Calculated properties

At the r²SCAN+U level, Ga2O3 [I212121] shows a unit cell volume of 833.6 Å³ and a number of formula units Z of 16.

At the TPSS level, TiTaNbN3 [P3m1] shows a volume of the conventional unit cell of 62.86 Å³ and a number of atoms in the cell of 6.

At the DFT (r2SCAN) level, calcium magnesium tin oxide (Ca3MgSn2O8) [C2/c] shows a unit cell volume of 737.0 Å³ and a number of atoms in the cell of 56.

According to hybrid DFT (HSE06), MoO2 [P31m] has a unit-cell volume of 124.1 Å³ and a number of formula units Z of 3.

According to DFT (PBE), aluminum indium nitride (AlInN2) [P-4m2] has a cell volume V (4 atoms) of 52.56 Å³.

According to DFT (r2SCAN), intermetallic Sc4Rh2PtGa [R-3m] has a unit cell volume (hexagonal axes) of 417.8 Å³ and a number of atoms in the cell of 24.

At the PET-OMat-S (machine-learned potential) level, TaWMo2P4 [Amm2] shows a unit cell volume of 238.2 Å³ and a number of formula units Z of 2.

At the r²SCAN+rVV10 level, SnSb2Te4 [R-3m] shows a volume of the conventional unit cell (hexagonal axes, 21 atoms) of 686.4 Å³.

At the PET-OMat-S (machine-learned potential) level, niobium arsenide (NbAs) [I41md] shows a unit cell volume of 142.9 Å³ and a number of atoms in the cell of 8.

According to r²SCAN+rVV10, BaAs2Se4 [Cc] has a volume of the conventional unit cell (Z = 4) of 800.8 Å³.

At the HSE12s level, intermetallic TiZnIn [P63/mmc] shows a conventional cell volume of 105.7 Å³ and a number of formula units Z of 2.

At the MACE-MPA-0 (machine-learned potential) level, nickel silver sulfide (Ni2AgS4) [P2/m] shows a unit cell volume of 245.5 Å³ and a number of atoms in the cell of 14.

According to SevenNet-l3i5 (machine-learned potential), thallium niobium oxide (TlNbO4) [Pnc2] has a volume of the unit cell (Z = 2) of 160.4 Å³.

At the r²SCAN+rVV10 level, FeC2O4·2H2O [C2/c] shows a cell volume V (52 atoms) of 471.1 Å³ and a volume per atom of 9.060 Å³.

According to r²SCAN+rVV10, wurtzite MgTe [P63mc] has a unit cell volume of 133.7 Å³, a number of atoms in the cell of 4 and a volume per atom of 33.42 Å³.

At the GFN1-xTB (tight binding) level, gallium aluminum phosphide (GaAl7P8) [Pm] shows a unit cell volume (16 atoms) of 345.2 Å³ and a volume per atom of 21.57 Å³.